BaPt6P2 (space group Pa-3) | DFT-r2SCAN | unit cell volume (Z = 4) 632.9 Å³
B4O3N2 (space group Cmcm) | DFT-r2SCAN | unit cell volume (36 atoms) 352.1 Å³